tetragonal In2Se2S (I41md, #109) was studied in r2SCAN+rVV10 and r2SCAN, where its elastic tensor component C11 equals 49.4 GPa, its elastic tensor component C12 equals 10.1 GPa, its elastic tensor component C13 equals 7.8 GPa, its elastic tensor component C33 equals 33.0 GPa, its elastic tensor component C44 equals 11.8 GPa and its elastic tensor component C66 equals 0.7 GPa.

Within DFT-r2SCAN, K2LiMnH6 (Fm-3m) (remark: not an altermagnet) is found to have a degree of spin polarisation of a current flowing in the best direction of 0.00 %, a maximum altermagnetic spin splitting of 0.00 eV and a mean altermagnetic band splitting of 0.000 eV.

Within DFT-r2SCAN, FeAu3 (P4/mmm) is found to have a compression modulus of 148 GPa.

P63/mmc Tc(10-11) on Pmmn Cu3Al(001) was studied in r2SCAN+rVV10, where its work per unit area to separate the interface into two free surfaces equals 4.15 J m-2, its shortest nearest-neighbor distance across the interface equals 2.50 Å and its V_CPD equals 0.36 eV.

orthorhombic Au8Ba3 (Immm, #71) was studied in DFT-r2SCAN, where its ρλ product along the least favorable axis equals 54.4 ×10⁻¹⁶ Ω m².

Rb2SeS (Cmcm) was studied in DFT-HSE06, where its computed Eg^dir equals 2.04 eV and its computed Eg^SOC equals 2.04 eV.

Within DFT-r2SCAN, the (10-12) facet of hexagonal CuCaAs (P63/mmc, #194) (top layer CuAs, then 2 Ca) is found to have a mean in-plane tensile surface stress of 0.0 N/m.

Within DFT-r2SCAN, the (1 1 1) facet of cubic CuRh2Ge (Fm-3m, #225) (top layer a half layer of Cu, then Rh) is found to have a mean in-plane tensile surface stress of 2.6 N/m.

Within DFT-r2SCAN, tetragonal FeMnSrC2 (I-4m2, #119) is found to have a Sr-4d N(EF) per eV per Sr atom of 0.12, a Mn-3d N(EF) per eV per Mn atom of 0.27, a Fe-3d N(EF) per eV per Fe atom of 0.46 and a C-2p N(EF) per eV per C atom of 0.082.

tetragonal SnAlGa6 (P4/mmm, #123) was studied in DFT-r2SCAN, where its imaginary part of the dielectric constant due to interband transitions at 0.5 eV equals 193, its imaginary part of the dielectric constant due to interband transitions at 0.75 eV equals 87, its imaginary part of the dielectric constant due to interband transitions at 1 eV equals 64, its imaginary part of the dielectric constant due to interband transitions at 1.25 eV equals 77, its imaginary part of the dielectric constant due to interband transitions at 1.5 eV equals 57 and its imaginary part of the dielectric constant due to interband transitions at 2 eV equals 22.

Within DFT-PBEsol, orthorhombic HgMnCu4Ge2Te8 (Amm2, #38) is found to have a N(E) within ~0.4 eV of EF of 0.238 states/eV per atom, a near-EF spin polarization of -7.96 %, a maximum site-projected spin moment of 3.996 Bohr magnetons and an excess enthalpy over a mechanical mixture of I-42m Cu2HgGeTe4 and I-42m Cu2MnGeTe4 of 3.322 meV/atom.

Within r2SCAN+rVV10, orthorhombic MnCa2Te3 (Cmcm, #63) is found to have an elastic tensor component C44 of 1.8 GPa, an elastic tensor component C55 of 21.0 GPa and an elastic tensor component C66 of 23.2 GPa.

Within DFT-PBEsol, Al3BN2P2 (P-4m2) (remark: doubtful: the gap is so narrow that the bands may be inverted) is found to have a conduction-band effective mass of 0.37 mₑ.

The 119Sn Mössbauer spectrum of Zr4SnN2S (P-6m2) was studied in DFT-r2SCAN, where its δIS (Sn, rel. to CaSnO3 or SnO2) equals 2.03 mm/s, its Sn quadrupole splitting equals 2.25 mm/s, its electric field gradient Vzz at Sn equals -27.2 ×10²¹ V/m² and its asymmetry parameter of the electric field gradient at Sn equals 0.00.

monoclinic Zn3Fr2F8 (C2/m, #12) was studied in DFT-r2SCAN, where its conduction-band effective mass equals 0.44 mₑ.

Ni vacancy in O1-NiO2 (P-3m1) (in equilibrium with the phases into which the crystal would decompose) was studied in r2SCAN+rVV10 with HSE06 band edges (remark: further charges may be stable), where its formation energy at the VBM for charge state +1 equals 3.28 eV, its formation energy at the VBM for charge state 0 equals 4.65 eV, its formation energy at the VBM for charge state -1 equals 6.37 eV and its formation energy at the VBM for charge state -2 equals 8.55 eV.

Within DFT-r2SCAN, Ag_i diffusion in orthorhombic Si2N2O (Cmc21, #36) (orthorhombic, neutral charge state, unpaired electrons: 1) is found to have an Em along [0 0 1] of 0.48 eV.

Within DFT-HSE06, BaSn(SO4)2 (P-3) is found to have an ion-clamped dielectric constant of 2.87, an optical index n of 1.69, a n_max − n_min of 0.027, a reflectance in the transparent region below the gap of 0.066 and an αel of 17.4 Å³ per formula unit.

Within r2SCAN+U, the (1 0 0) facet of orthorhombic MoInO4 (Cmmm, #65) (top layer O, then InMoO2, from the bulk band edges) is found to have a surface ionization potential of 6.94 eV.

Within DFT-r2SCAN, tetragonal Ga3AgLa (I4mm, #107) is found to have a perceptual lightness L* of 81, a CIELAB red-green coordinate a* of 2, a CIELAB b* of 3 and a CIELAB chroma of 4.

schafarzikite-type ZnSb2O4 was studied in r2SCAN shifted to the HSE06 gap, where its energy at which direct absorption first reaches 1 per micrometre equals 3.75 eV, its computed absorption threshold measured from the band-gap energy equals 0.13 eV, its energy at which direct absorption first reaches 10 per micrometre equals 4.39 eV, its absorption coefficient at 589 nm from direct transitions equals 0.00 per μm and its theoretical maximum power conversion efficiency of a 0.5 μm thick solar cell from direct absorption equals 0.4 %.

TiO2 (112) [I41/amd] covered by orthorhombic V2MoO8 (010) was studied in r2SCAN+rVV10, where its work per unit area to separate the interface into two free surfaces equals 1.13 J m-2, its shortest nearest-neighbor distance across the interface equals 1.79 Å and its interface dipole equals 0.997 eV.

Within r2SCAN shifted to the HSE06 gap, trigonal ZrCs2F6 (P-3m1, #164) is found to have an energy at which direct absorption first reaches 1 per micrometre of 9.27 eV, a computed absorption threshold measured from the band-gap energy of 0.05 eV, an energy at which direct absorption first reaches 10 per micrometre of 9.39 eV, an absorption coefficient at 589 nm from direct transitions of 0.00 per μm and a theoretical maximum power conversion efficiency of a 0.5 μm thick solar cell from direct absorption of 0.0 %.

orthorhombic PdCs2H2 (Pnnm, #58) was studied in r2SCAN + spin-orbit coupling, where its VB spin splitting equals 0.00 meV, its coefficient α of the SOC-induced valence-band spin splitting equals 0.00 eV Å, its energy separation of the spin-split conduction bands equals 0.00 meV and its conduction-band spin-splitting coefficient α equals 0.00 eV Å.

Within DFT-r2SCAN, cubic PdSbSe (P213, #198) is found to have a phonon cutoff frequency of 194 1/cm, an arithmetic mean of the phonon frequencies of 135 1/cm, a Debye temperature from the mean lattice vibrational frequency of 259 K, a widest phononic band gap of 0 1/cm, a ZPVE of 25.1 meV/atom and a cV(298 K) of 0.234 J/(g K).

triclinic Ti7Fe13O30 (P1, #1) was studied in r2SCAN+U, where its Nv at room temperature equals 1.1e+21 cm⁻³, its splitting between the top valence band and the next same-spin band equals 0.03 eV and its ΔE to VB top of opposite spin equals 0.02 eV.

A neutral Au_Ni center in cubic AuNi4S8 (F-43m, #216) (26-atom cell, from the pure elements) was studied in r2SCAN+rVV10, where its formation energy equals 2.04 eV.

Within DFT-HSE06, the (0 0 1) facet of monoclinic InCuAu3 (P21/c, #14) (8.3 Å film) (remark: doubtful: it includes the strain energy of another functional's geometry) is found to have a specific surface energy of 0.89 J m-2.

Within MS2, trigonal Sn3In3Ag4 (P3m1, #156) (remark: doubtful: it includes the strain energy of another functional's geometry) is found to have a formation energy from the elements of -0.02 eV atom⁻¹.

monoclinic Pt3PdSi4 (Pm, #6) was studied in DFT-r2SCAN, where its shortest Pt–Si bond length equals 2.41 Å and its shortest Pd–Si bond length equals 2.42 Å.

Within DFT-r2SCAN, tetragonal Ir2Zr2La (I4/mmm, #139) (on the lattice of LaTa2Ir2) is found to have a resistivity ρ at 300 K of 31.6 micro-ohm cm.

Within r2SCAN+rVV10, monoclinic PaKRb2Se4 (P2/m, #10) is found to have an effective mass of electrons along the crystallographic b axis of 2.8 mₑ.